crystal; system; method; remark; dissociation barrier of adsorbed NH3 (r2SCAN) [eV]; r2SCAN activation energy for NH3 dissociation from the gas phase [eV]; r²SCAN transition state energy for dissociative chemisorption of NH3 [eV]
alpha-BaAl2Ge2; (0 0 1) slab; r²SCAN; on (001), N next to Al, H to Ge; 0.84; 0.16; 0.161